Simulation summary

Task: estimate the r²SCAN result for trigonal LiV₂Cl₆ in P-31c, no. 163.
Answer: mass per unit volume 2.99 g/cc, E_coh 3.80 eV per atom and electronic density of states at the Fermi level N(EF) 0.29 per eV per atom